- Ba2MoCrO6 (space group I4/mmm): r2SCAN (remark: other calculations of this phase find no net moment) net moment 2.0 μB per formula unit